DFT results

We ran PBEsol+D3 on ordered Cd₀.₇₅Hg₀.₂₅SbS₂Cl (space group Pm, no. 6) (remark: doubtful: it includes the strain energy of another functional's geometry) and found that its energy of mixing from CdSbS2Cl and HgSbS2Cl in the Pnma structure is -0.137 meV/atom.